{"formula": "ZrPtAl", "sg": "P-62c", "xc": "r2SCAN", "resistivity at 300 K (a) [μΩ cm]": 600, "resistivity at 300 K (c) [μΩ cm]": 91}
{"formula": "barium monogermanide", "sg": "No. 63", "xc": "r2SCAN", "resistivity at 300 K (a) [μΩ cm]": 70, "resistivity at 300 K (b) [μΩ cm]": 340, "resistivity at 300 K (c) [μΩ cm]": 35}
{"formula": "ZnTi2N MAX phase", "xc": "r2SCAN", "resistivity at 300 K (a) [μΩ cm]": 28, "resistivity at 300 K (c) [μΩ cm]": 62}
{"formula": "Pt2LaSrAs2", "sg": "No. 164", "xc": "PBEsol + SOC", "resistivity at 300 K (a) [μΩ cm]": 22, "resistivity at 300 K (c) [μΩ cm]": 620}
{"formula": "ZnPt5P", "sg": "No. 123", "xc": "r2SCAN", "resistivity at 300 K (a) [μΩ cm]": 19, "resistivity at 300 K (c) [μΩ cm]": 20}
{"formula": "Au2Mg2Ba", "sg": "No. 139", "xc": "r2SCAN", "resistivity at 300 K (a) [μΩ cm]": 13, "resistivity at 300 K (c) [μΩ cm]": 20}
{"formula": "Al2ZnLaSi", "sg": "No. 107", "xc": "r2SCAN", "resistivity at 300 K (a) [μΩ cm]": 28, "resistivity at 300 K (c) [μΩ cm]": 20}